## SnSi2 (Cm, No. 8)
PET-OMat-S (machine-learned potential) results
conventional cell volume: 602.0 Å³
number of atoms in the cell: 24
volume per atom: 25.08 Å³

## Mg2PaN3 (Immm, No. 71)
r²SCAN results
conventional cell volume (Z = 2): 149.9 Å³
volume per atom: 12.49 Å³

## LiBeAs (P4/nmm)
PET-OMat-S (machine-learned potential) results
conventional cell volume (6 atoms): 86.88 Å³

## Ga4AlSb5 (Imm2)
r2SCAN-L results
conventional cell volume: 582.7 Å³
number of formula units Z: 2
volume per atom: 29.13 Å³

## Zr2Br3Cl5 (P1, No. 1)
PBE+D3(BJ) results
conventional cell volume: 295.9 Å³
number of formula units Z: 1

## D022 TaNi3 (I4/mmm, No. 139)
r²SCAN results
conventional cell volume (Z = 2): 96.04 Å³

## CdHgS2 (Cm, No. 8)
PET-MAD-S 1.6 (machine-learned potential) results
conventional cell volume: 412.5 Å³
number of formula units Z: 4
volume per atom: 25.78 Å³

## VPd9Ga2 (P4/mmm, No. 123)
r²SCAN results
conventional cell volume: 175.0 Å³
number of atoms in the cell: 12

## β-As2Te3 (R-3m)
PET-OMat-S+D3(BJ) (machine-learned potential) results
conventional cell volume (hexagonal axes): 408.3 Å³
number of formula units Z: 3
volume per atom: 27.22 Å³

## Ca5Si2N6 (C2/m, No. 12)
r²SCAN results
conventional cell volume: 734.8 Å³
number of formula units Z: 4
volume per atom: 14.13 Å³

## Fe4NiAl3 (Cmmm, No. 65)
GGA-PBEsol results
conventional cell volume: 178.0 Å³
number of formula units Z: 2
volume per atom: 11.12 Å³

## fluorite-type SnO2
PET-OMAD-S (machine-learned potential) results
conventional cell volume (12 atoms): 131.4 Å³